L11 NiCu (R-3m) was studied in EAM (force field), where its volume of the conventional unit cell (hexagonal axes, 6 atoms) equals 67.96 Å³ and its volume per atom equals 11.33 Å³.